Simulation summary

formula & space group & method & highest phonon by r2SCAN [cm⁻¹] & lowest phonon among the waves that double the cell (negative if imaginary) by r2SCAN [cm⁻¹] & ratio of the lowest phonon gap's upper edge to its lower by r2SCAN (1 if there is no gap) \\
\hline
zinc-blende ZnSe & No. 216 & r2SCAN, harmonic & 248 & 55 & 1.00 \\